First-principles data

1. tetragonal Mg$_{3}$NiO$_{4}$ (P4/mmm): r2SCAN+U+rVV10 unit cell volume 73.60 Å³, number of formula units Z 1
2. Ta4ReRu (Cmmm): r2SCAN meta-GGA cell volume V (Z = 2) 199.4 Å³
3. orthorhombic Al$_{2}$Se$_{3}$ (aluminium selenide) (Pna2$_{1}$): PET-MAD-S 1.6 (machine-learned potential) volume of the conventional unit cell 884.2 Å³, number of atoms in the cell 40, volume per atom 22.11 Å³
4. trigonal AgBi$_{2}$Pt (P$\bar{3}$m1): PET-OMat-S (machine-learned potential) cell volume V 101.3 Å³, number of atoms in the cell 4
5. trigonal Ba$_{3}$Bi$_{2}$InO$_{9}$ (P$\bar{3}$m1): r2SCAN meta-GGA conventional cell volume (Z = 1) 234.9 Å³
6. NbIrAgPt (Pmmm): r2SCAN meta-GGA conventional cell volume 63.25 Å³, number of atoms in the cell 4, volume per atom 15.81 Å³
7. cubic CoNb$_{3}$ (Pm$\bar{3}$n): HSE06 hybrid DFT conventional cell volume 127.6 Å³, number of formula units Z 2
8. orthorhombic CoGaNi$_{14}$ (Amm2): r2SCAN meta-GGA cell volume V (Z = 2) 341.8 Å³